HSE06 gives BiPd2F11 (No. 140) a theoretical least direct gap of 2.92 eV, a theoretical band gap with spin-orbit coupling of 2.70 eV and a theoretical least direct gap with spin-orbit coupling of 2.84 eV.
HSE06 gives AgBSe2 (No. 12) a theoretical least direct gap of 1.90 eV and a theoretical band gap with spin-orbit coupling of 1.65 eV.
GW (G₀W₀@r²SCAN) predicts that RbKS (No. 62) has a theoretical least direct gap of 4.43 eV, a quasiparticle weight at valence top of 0.77, a quasiparticle weight at conduction bottom of 0.84, a theoretical band gap with spin-orbit coupling of 4.42 eV and a theoretical least direct gap with spin-orbit coupling of 4.42 eV.
HSE06 gives AsCl5 (Pmmn) a theoretical least direct gap of 2.39 eV.